Simulation summary

Calculations on tetragonal Ti4Ru5Ge (P4/mmm) with DFT (PBEsol) yield a conventional cell volume (10 atoms) of 139.7 Å³.
With DFT (PBE), we obtain for tetragonal IrNi2 (I4/mcm) a unit cell volume of 162.3 Å³, a number of formula units Z of 4 and a volume per atom of 13.53 Å³.
Calculations on AlB2-type tantalum diboride with revTPSS yield a unit-cell volume of 27.06 Å³ and a number of formula units Z of 1.
With r2SCAN meta-GGA, we obtain for monoclinic GaAlB2As3P (Pm) a volume of the unit cell of 141.0 Å³ and a number of atoms in the cell of 8.